Computed values

Within r²SCAN+U and HSE06, MnO$_{5}$Se [C2/c, No. 15] is found to have an ω$_{LO}$,max of 907 cm^-1.

As$_{4}$CdGe$_{2}$Mg [I$\bar{4}$, No. 82] was studied in PET-OMat-S (machine-learned potential), where its frequency of the lowest Γ-point optical mode (negative values denote imaginary frequencies) equals 50.95 cm^-1.

HfS$_{8}$Sn$_{2}$V [P3m1, No. 156] was studied in r²SCAN+D3(BJ), where its volume equals 21.5 Å^3/atom.

Au$_{2}$Pb$_{3}$ [P6$_{3}$/mmc, No. 194] was studied in DFT-HSE06, where its bulk modulus B$_{0}$ equals 59 GPa.

Within DFT-HSE06, AsSb$_{2}$Sc$_{4}$Te [P2/m, No. 10] is found to have an average DOS within approximately ±0.4 eV of the Fermi level of 0.267 states/eV per atom.

CrSO$_{4}$·5H$_{2}$O [P$\bar{1}$, No. 2] was studied in r²SCAN+U+rVV10, where its C45 equals -2.0 GPa, its C46 equals -3.2 GPa and its C56 equals 1.8 GPa.

LuN(100) (Fm$\bar{3}$m)/AlAs(110) (F$\bar{4}$3m) was studied in r²SCAN+rVV10, where its W$_{sep}$ equals 0.802 J/m^2, its shortest interatomic distance across the interface equals 1.94 angstrom and its interfacial dipole energy equals -2.01 eV.

A (001)-oriented surface of cohenite (CFe$_{3}$) was studied in DFT-r2SCAN, where its surface formation energy equals 2.18 J/m^2.

Within HISS, Mo$_{2}$N$_{2}$TiV [Amm2, No. 38] is found to have a volume of 11.4 Å^3/atom.

OZr$_{3}$ [R$\bar{3}$c, No. 167] was studied in DFT-r2SCAN, where its formation energy per atom equals -1.52 eV atom⁻¹.

Within DFT-r2SCAN, Hf$_{3}$Si$_{2}$ on top of CdS(000$\bar{1}$) is found to have a specific interface energy γ$_{i}$ of -0.26 J/m^2.

Co$_{3}$Zr$_{2}$ [Cmce, No. 64] was studied in DFT-r2SCAN, where its V$_{zz}$(Zr) equals -2.21 ×10²¹ V/m², its quadrupole asymmetry parameter for zirconium equals 0.65, its magnitude of C$_{Q}$(Zr) equals 9.42 MHz and its highest Zr NQR frequency equals 2.64 MHz.

AlMnPd$_{4}$ [Cmmm, No. 65] was studied in DFT-r2SCAN, where its shear modulus G equals 53.5 GPa, its Young's modulus E equals 145 GPa, its Poisson's ratio σ equals 0.35, its ρ equals 9.62 g/cc, its bulk modulus under hydrostatic loading equals 161 GPa and its universal elastic anisotropy (A$_{U}$) equals 1.5.

BiC$_{2}$NiSc$_{4}$ [P$\bar{6}$m2, No. 187] was studied in DFT-r2SCAN, where its reflectance at 450 nm equals 43 %, its reflectance at 550 nm equals 50 %, its reflectance at 633 nm equals 47 % and its reflectance at 650 nm equals 48 %.

GeRhTa [P$\bar{6}$m2, No. 187] was studied in DFT-r2SCAN, where its theoretical SOC-corrected band gap equals 0.00 eV.

CdCsLiSe$_{2}$ [I$\bar{4}$m2, No. 119] was studied in DFT-r2SCAN, where its volume equals 28.8 Å^3/atom.